Computed values

At the PBE level, As1 Ba2 Mn1 P1 (space group No. 36) shows a net moment per formula unit of 0.00 μB.
According to r²SCAN, CrB-type zirconium monosilicide has a net moment per formula unit of 0.00 μB.
According to PBE, Sc3Re (space group Fm-3m) has a net moment per formula unit of 0.00 μB.
At the r²SCAN level, Ni1 Pb3 Zr5 (space group No. 193) shows a net moment per formula unit of 0.00 μB.
According to r²SCAN, Gd1 Lu1 O8 V2 (space group No. 119) has a net moment per formula unit of 7.00 μB.
At the PBE level, CuSO4 (copper sulphate) (space group No. 62) (remark: in its own antiferromagnetic order) shows a net moment per formula unit of 0.00 μB.
According to r²SCAN, Au1 In3 La2 (space group No. 25) has a net moment per formula unit of 0.41 μB.
According to LAK, Rh2Cu3 (space group R-3m) (remark: other calculations of this phase find no net moment) has a net moment per formula unit of 2.23 μB.